huntite-type YSc3(BO3)4, negative charge carriers (e⁻) by HSE06 + SOC (remark: The electrons are so heavy that they may hop rather than move in bands, which the calculation assumes) => Seebeck coefficient α for a doping density of 1e+18/cm³ at 900 K -837 μV/K, Seebeck coefficient α for a doping density of 1e+19/cm³ at 900 K -639 μV/K, Seebeck coefficient α for a doping density of 1e+20/cm³ at 900 K -440 μV/K, Seebeck coefficient α for a doping density of 1e+21/cm³ at 900 K -239 μV/K
paradamite (Zn2(AsO4)(OH)), holes by HSE06 + SOC => Seebeck coefficient α for a doping density of 1e+18/cm³ at 900 K 819 μV/K, Seebeck coefficient α for a doping density of 1e+19/cm³ at 900 K 620 μV/K, Seebeck coefficient α for a doping density of 1e+20/cm³ at 900 K 422 μV/K, Seebeck coefficient α for a doping density of 1e+21/cm³ at 900 K 224 μV/K
lanthanum scandium molybdenum oxide LaScMoO6 (space group #149), holes by r2SCAN + SOC => Seebeck coefficient α for a doping density of 1e+18/cm³ at 900 K 840 μV/K, Seebeck coefficient α for a doping density of 1e+19/cm³ at 900 K 641 μV/K, Seebeck coefficient α for a doping density of 1e+20/cm³ at 900 K 443 μV/K, Seebeck coefficient α for a doping density of 1e+21/cm³ at 900 K 248 μV/K
ABW-type CsAlSiO4, negative charge carriers (e⁻) by HSE06 + SOC => Seebeck coefficient α for a doping density of 1e+18/cm³ at 900 K -527 μV/K, Seebeck coefficient α for a doping density of 1e+19/cm³ at 900 K -331 μV/K, Seebeck coefficient α for a doping density of 1e+20/cm³ at 900 K -150 μV/K